DFT results

* ScMnFe4 [F-43m]: r2SCAN net magnetic moment 2.2 μB/atom
* Rb₂NaCeF₈ [#119]: r2SCAN net magnetic moment 0.1 μB/atom
* La₃NiAl₂O₉ [#150]: r²SCAN+U net magnetic moment 0.1 μB/atom
* AgGaSnO₂ [#147]: r²SCAN+rVV10 net magnetic moment 0.0 μB/atom
* Co₅IrAl₆ [#65]: r2SCAN net magnetic moment 0.0 μB/atom
* BaV₂CoO₈ [#147]: LDA net magnetic moment 0.1 μB/atom
* FePt5As [P4/mmm]: r2SCAN net magnetic moment 0.0 μB/atom
* CsCdNpTe3 [Cmcm]: r²SCAN+rVV10 net magnetic moment 0.7 μB/atom
* Ba2Ni [C2/m]: r²SCAN+rVV10 net magnetic moment 0.0 μB/atom
* C₁₂H₁₂NaO₁₂Yb [#20]: r²SCAN+rVV10 net magnetic moment 0.0 μB/atom
* Th2TaIr5O2 [I4/mmm]: r2SCAN net magnetic moment 0.0 μB/atom
* Mo₂CoNiPt₃ [#59]: r2SCAN (remark: the magnetic order is undecided) net magnetic moment 0.4 μB/atom